DFT results

crystal; space group; functional; PBEsol+G0W0 quasiparticle lifetime of electrons 2 eV above the Fermi level [fs]; electron IMFP at 2 eV from PBEsol-based G0W0 [nm]; electron IMFP at 5 eV from PBEsol-based G0W0 [nm]; τ_h at 2 eV (G₀W₀, PBEsol starting point) [fs]; hole inelastic mean free path at 2 eV (G0W0 on top of PBEsol) [nm]; ratio of majority-spin to minority-spin electron inelastic mean free paths at 2 eV (G0W0 on PBEsol)
PtFe2; I4/mmm; G₀W₀@PBEsol; 2.0; 0.8; 1.3; 2.9; 0.6; 23.7